DFT results

LuPdAs [P-62m], n-type carriers | r²SCAN with spin–orbit coupling (remark: The undoped crystal's own electrons and holes change the coefficient by 10 μV/K or more up to 10²⁰ per cm³ at 300 K, up to 10²¹ at 600 K and up to 10²¹ at 900 K, and the second set's often at heavier doping and lower temperature too. Those values hang on the overlap, and on giving electrons and holes the same relaxation time. r2SCAN can close a real gap. HSE06 gives these bands no gap) | Seebeck coefficient (1e+18 cm⁻³ doping, 900 K) -3 μV/K | Seebeck coefficient (1e+19 cm⁻³ doping, 900 K) -3 μV/K | Seebeck coefficient (1e+20 cm⁻³ doping, 900 K) -9 μV/K | Seebeck coefficient (1e+21 cm⁻³ doping, 900 K) -49 μV/K
CaAl₁₂Si₄O₂₇ [P-3], n-type carriers | r²SCAN with spin–orbit coupling | Seebeck coefficient (1e+18 cm⁻³ doping, 900 K) -530 μV/K | Seebeck coefficient (1e+19 cm⁻³ doping, 900 K) -333 μV/K | Seebeck coefficient (1e+20 cm⁻³ doping, 900 K) -150 μV/K | Seebeck coefficient (1e+21 cm⁻³ doping, 900 K) -29 μV/K
Hg₄TeSeS₂ [I-42m], n-type carriers | r²SCAN with spin–orbit coupling (remark: The undoped crystal's own electrons and holes change the coefficient by 10 μV/K or more up to 10¹⁸ per cm³ at 300 K, up to 10¹⁹ at 600 K and up to 10¹⁹ at 900 K, and the second set's often at heavier doping and lower temperature too. Those values hang on the gap, and on giving electrons and holes the same relaxation time. r2SCAN usually makes a gap too narrow) | Seebeck coefficient (1e+18 cm⁻³ doping, 900 K) -42 μV/K | Seebeck coefficient (1e+19 cm⁻³ doping, 900 K) -61 μV/K | Seebeck coefficient (1e+20 cm⁻³ doping, 900 K) -69 μV/K
Ag₂ZrTe₃ [C2/m], p-type carriers | r²SCAN with spin–orbit coupling (remark: The undoped crystal's own electrons and holes change the coefficient by 10 μV/K or more up to 10¹⁹ per cm³ at 600 K and up to 10²⁰ at 900 K, and the second set's often at heavier doping and lower temperature too. Those values hang on the gap, and on giving electrons and holes the same relaxation time. r2SCAN usually makes a gap too narrow) | Seebeck coefficient (1e+18 cm⁻³ doping, 900 K) 63 μV/K | Seebeck coefficient (1e+19 cm⁻³ doping, 900 K) 185 μV/K | Seebeck coefficient (1e+20 cm⁻³ doping, 900 K) 270 μV/K | Seebeck coefficient (1e+21 cm⁻³ doping, 900 K) 121 μV/K